Calculated properties

We ran HSE06 on trigonal La<sub>3</sub>IrNi<sub>2</sub>Sn<sub>3</sub> in P31m and found that its mean density of states in a window of roughly ±0.4 eV centred on E<sub>F</sub> is 0.344 states/eV per atom. We ran r2SCANh on triclinic Ca<sub>32</sub>HfTi<sub>7</sub>N<sub>32</sub> in P1 and found that its computed E<sub>g</sub> is 2.5 eV.